Computed values

| crystal | space group | theory | result |
|---|---|---|---|
| (H₃O)F | Pnma | r2SCAN+rVV10 | Vzz at the O nucleus -11.6 ×10²¹ V/m²; O quadrupolar asymmetry parameter ηQ 0.03; O NQCC (absolute value) 7.21 MHz; maximum oxygen nuclear quadrupole resonance (NQR) frequency 2.16 MHz; Vzz at the F nucleus -6.32 ×10²¹ V/m²; F quadrupolar asymmetry parameter ηQ 0.03 |
| MnSn(BO3)2 | R-3 | r2SCAN+U | Vzz at the Mn nucleus -2.05 ×10²¹ V/m²; Mn quadrupolar asymmetry parameter ηQ 0.00; Mn NQCC (absolute value) 16.4 MHz; maximum manganese nuclear quadrupole resonance (NQR) frequency 4.91 MHz; Vzz at the Sn nucleus -1.73 ×10²¹ V/m²; Sn quadrupolar asymmetry parameter ηQ 0.00 |
| BaP2S6 | C2/c | r2SCAN+rVV10 | Vzz at the Ba nucleus 4.80 ×10²¹ V/m²; Ba quadrupolar asymmetry parameter ηQ 0.18; Ba NQCC (absolute value) 27.4 MHz; maximum barium nuclear quadrupole resonance (NQR) frequency 13.8 MHz; Vzz at the P nucleus -4.16 ×10²¹ V/m²; P quadrupolar asymmetry parameter ηQ 0.67 |
| Y₆PtP₂S₃ | C2/m | r²SCAN | Vzz at the P nucleus 0.65 ×10²¹ V/m²; P quadrupolar asymmetry parameter ηQ 0.35 |
| CaNiPd | Imma | r²SCAN | Vzz at the Ca nucleus -0.24 ×10²¹ V/m²; Ca quadrupolar asymmetry parameter ηQ 0.79; Ca NQCC (absolute value) 0.235 MHz; maximum calcium nuclear quadrupole resonance (NQR) frequency 0.047 MHz; Vzz at the Ni nucleus 2.26 ×10²¹ V/m²; Ni quadrupolar asymmetry parameter ηQ 0.62 |
| Tm2NiSn6 | Cmmm | r²SCAN | Vzz at the Ni nucleus -2.23 ×10²¹ V/m²; Ni quadrupolar asymmetry parameter ηQ 0.01; Ni NQCC (absolute value) 8.72 MHz; maximum nickel nuclear quadrupole resonance (NQR) frequency 4.36 MHz |
| Cs₂Ce₂CdS₆ | C2/m | r2SCAN+rVV10 | Vzz at the Cs nucleus -13.6 ×10²¹ V/m²; Cs quadrupolar asymmetry parameter ηQ 0.11; Cs NQCC (absolute value) 1.13 MHz; maximum cesium nuclear quadrupole resonance (NQR) frequency 0.241 MHz; Vzz at the Ce nucleus 6.31 ×10²¹ V/m²; Ce quadrupolar asymmetry parameter ηQ 0.12 |
| Y₆RuCl₁₀ | P1̄ | r2SCAN+rVV10 | Vzz at the Ru nucleus -22.2 ×10²¹ V/m²; Ru quadrupolar asymmetry parameter ηQ 0.15; Ru NQCC (absolute value) 247 MHz; maximum ruthenium nuclear quadrupole resonance (NQR) frequency 73.7 MHz |
| CaSiN₂ | Pna2₁ | r²SCAN | Vzz at the Ca nucleus -3.43 ×10²¹ V/m²; Ca quadrupolar asymmetry parameter ηQ 0.54; Ca NQCC (absolute value) 3.38 MHz; maximum calcium nuclear quadrupole resonance (NQR) frequency 0.703 MHz; Vzz at the Si nucleus 0.70 ×10²¹ V/m²; Si quadrupolar asymmetry parameter ηQ 0.88 |
| Ba₂Mg₄Zn₃Al | P4̄m2 | r²SCAN | Vzz at the Ba nucleus -1.25 ×10²¹ V/m²; Ba quadrupolar asymmetry parameter ηQ 0.34; Ba NQCC (absolute value) 7.15 MHz; maximum barium nuclear quadrupole resonance (NQR) frequency 3.64 MHz; Vzz at the Al nucleus -2.21 ×10²¹ V/m²; Al quadrupolar asymmetry parameter ηQ 0.00 |
| Sr3ScP3 | P21/c | r2SCAN+rVV10 | Vzz at the Sc nucleus 2.89 ×10²¹ V/m²; Sc quadrupolar asymmetry parameter ηQ 0.05; Sc NQCC (absolute value) 15.4 MHz; maximum scandium nuclear quadrupole resonance (NQR) frequency 3.29 MHz |
| YMg9Zn2 | I41/amd | r²SCAN | Vzz at the Y nucleus -1.32 ×10²¹ V/m²; Y quadrupolar asymmetry parameter ηQ 0.00; Vzz at the Zn nucleus 2.44 ×10²¹ V/m²; Zn quadrupolar asymmetry parameter ηQ 0.78; Zn NQCC (absolute value) 7.21 MHz; maximum zinc nuclear quadrupole resonance (NQR) frequency 1.98 MHz |
| Y₃Co₂Ni₇ | R3̄m | r²SCAN | Vzz at the Co nucleus -3.55 ×10²¹ V/m²; Co quadrupolar asymmetry parameter ηQ 0.00; Co NQCC (absolute value) 36.0 MHz; maximum cobalt nuclear quadrupole resonance (NQR) frequency 7.72 MHz |
| CaRu₂AsP | I4mm | r²SCAN | Vzz at the P nucleus 4.60 ×10²¹ V/m²; P quadrupolar asymmetry parameter ηQ 0.00 |
| KZn₄As₃ | R3̄m | r²SCAN | Vzz at the K nucleus -1.74 ×10²¹ V/m²; K quadrupolar asymmetry parameter ηQ 0.00; K NQCC (absolute value) 2.54 MHz; maximum potassium nuclear quadrupole resonance (NQR) frequency 1.27 MHz |
| SrUO₂(TeO₃)₂ | C2/m | r2SCAN+rVV10 | Vzz at the Te nucleus -51.1 ×10²¹ V/m²; Te quadrupolar asymmetry parameter ηQ 0.27 |